We ran PBEsol on Ag3PO4 (P-43n) (+1.5% biaxial strain in the (001) plane) and found that its median of the optical transition energies is 6.377 eV, its strain-induced change in total energy is 1.422 meV/atom and its average of the two in-plane principal stresses (tension taken as positive) is 1.264 GPa.